Simulation summary

* spinel VMg2O4, Li-on-vanadium substitution (Li_V), 1 out of 4: LDA (remark: doubtful: it includes the strain energy of another functional's geometry) substitution energy 2.34 eV
* orthorhombic Pt-Sn compound PtSn4 [Ccce], +1% uniaxial strain parallel to [100]: r²SCAN density 9.261 g/cm^3, mean nearest-neighbour distance 2.810 Å, d_min(Pt–first shell) 2.810 Å, longest Pt–X distance (X = first-shell neighbor) 2.815 Å, average lateral strain -0.269 %
* tetragonal molybdenum silicide (MoSi) [P4/nmm]: r²SCAN Bader volume averaged over Mo sites 14.8 Å3, Bader volume averaged over Si sites 13.1 Å3
* tetragonal strontium silver oxide (SrAg2O4) [I4_1/a]: r²SCAN Vzz(O) -13.6 ×10²¹ V/m², asymmetry parameter of the electric field gradient at O 0.69, absolute value of eQV_zz/h at the oxygen nucleus 8.42 MHz, O NQR frequency ν_NQR (highest line) 2.35 MHz
* orthorhombic Cu-Ag compound Cu9Ag [Cmmm]: r²SCAN DOS(EF) 0.28 per eV per atom
* monoclinic magnesium beryllium telluride (MgBe2Te3) [Cc]: r²SCAN density 4.52 g/cm^3, energy relative to the most stable decomposition products 45 meV per atom, atomization energy per atom 3.31 eV/atom
* YO [Fm-3m]: r²SCAN+SOC average DOS within approximately ±0.2 eV of the Fermi level 0.394 states/eV per atom, average electron speed at the Fermi level 8.617 10⁵ m/s
* brookite (TiO2), under +4.5% shear between [100] and [001]: GFN1-xTB (tight binding) E_strain 4.087 meV per atom, shear stress 3.007 GPa
* tetragonal GeO2 (100) with a PbSe (100) overlayer: r²SCAN+rVV10 with HSE06 band edges Ev(PbSe) - Ev(GeO2) 4.10 eV
* monoclinic Ba-Au-In compound Ba3AuIn2 [C2/c]: r²SCAN D(EF) with spin-orbit interaction 0.64 per eV per atom
* hexagonal La2O2Se [P6_3/mmc]: r²SCAN energy above the convex hull 18 meV per atom, atomization energy per atom 6.59 eV/atom, density 6.17 g/cm^3
* orthorhombic CsAs2Se3 [Pnma]: r²SCAN+rVV10 shifted to the HSE06 gap refractive index along the a axis at 589 nm 3.49, refractive index at 589 nm for light polarized along b 3.15, refractive index nc at 589 nm 3.35
* MgV4O10 [P-1]: r²SCAN+U μ0M 0.11 T
* tetragonal cobalt palladium arsenide (CoPdAs) [P4/nmm]: r²SCAN Vzz(Co) -1.21 ×10²¹ V/m², asymmetry parameter of the electric field gradient at Co 0.00, absolute value of eQV_zz/h at the cobalt nucleus 12.3 MHz, Co NQR frequency ν_NQR (highest line) 2.64 MHz, Vzz(As) -4.49 ×10²¹ V/m², asymmetry parameter of the electric field gradient at As 0.00
* LaP7 [P21/c], (011) surface, ending in P (out of LaP2) over half a plane of P, 2 P, LaP (out of LaP2) and 2 P, from the bulk band edges: HSE surface ionisation energy 5.62 eV
* cubic Ti-Ir-Co-Pt compound TiIrCoPt [F-43m]: MACE-MPA-0 (machine-learned potential) (remark: doubtful: the cell is unstable against strain in DFT) elastic constant C11 136.2 GPa, elastic constant C12 266.2 GPa, elastic constant C44 52.35 GPa
* monoclinic BiI2Cl [C2/m]: r²SCAN shifted to the HSE06 gap + SOC theoretical blueshift of the absorption onset from the bandgap 0.19 eV, direct optical absorption onset E_onset at 10 μm⁻¹ 2.42 eV, direct optical absorption coefficient α at λ = 589 nm 0.00 per μm, ideal solar cell efficiency η (thickness L = 0.5 μm, direct absorption) 17.8 %
* Ag2SiS3 [P21/c], Ag 3d5/2 core level: HSE binding energy relative to the valence band maximum 365.07 eV
* tetragonal Sc-Rh-Zn-Al compound ScRh4ZnAl2 [P4/mmm]: r²SCAN (remark: metallic, and in good metals electrons carry most of the heat) Pugh's ductility index (B/G) 1.95, longitudinal wave velocity 6.14 km/s, transverse elastic wave velocity vt 3.39 km/s, Debye sound velocity vD 3.77 km/s, Debye temperature 467 K, minimum lattice thermal conductivity 1.2 W/m-K
* tetragonal Sc-Mn-Ga compound ScMnGa5 [P4/mmm]: r²SCAN DOS(EF) 0.35 per eV per atom
* FeScF6 [R-3]: GW (G0W0 from r²SCAN) theoretical lowest direct bandgap 6.61 eV, theoretical band gap including spin-orbit coupling 6.56 eV, Z_VBM 0.76, QP renormalization factor Z_CBM 0.69
* monoclinic barium strontium magnesium oxide (BaSr2Mg3O6) [C2], under +4.5% shear between [100] and [010]: HSE theoretical smallest valence-to-conduction band gap at the same k-point 4.795 eV, directionally averaged hole effective mass (harmonic mean) 2.784 m_0, E_strain 4.249 meV per atom, shear stress 1.912 GPa
* Ti2W3N5 [Ama2]: r²SCAN formation energy per atom -1.05 eV/atom
* FeHfSbO6 [P42nm], (110) surface, ending in 3 O over Fe2Hf2Sb2O6: r²SCAN+U filled surface-state level above Ev 0.68 eV, depth of empty surface states below the conduction band minimum 0.24 eV, azimuthally averaged tensile surface stress 0.7 N/m